First-principles data

[MS-B86bl] Ru₂LaSiAs (I4mm): unit-cell volume = 179.8 Å³, number of formula units Z = 2
[MACE-MPA-0 (machine-learned potential)] AuLuP₂ (P4/nmm): unit cell volume (8 atoms) = 144.1 Å³
[HSE06] RuGaSr₂O₆ (Pm3̄m): cell volume V = 474.0 Å³, number of atoms in the cell = 40
[PBEsol] dolomite-type CdMgC₂O₆: unit cell volume (hexagonal axes) = 308.9 Å³, number of formula units Z = 3